DFT results

At the RPBE level, HfZrSe4 (I-4m2) shows a volume of the unit cell of 343.4 Å³ and a number of formula units Z of 2. According to LDA, ZnSO4·7H2O (P2_12_12_1) has a volume of the conventional unit cell (Z = 4) of 877.0 Å³.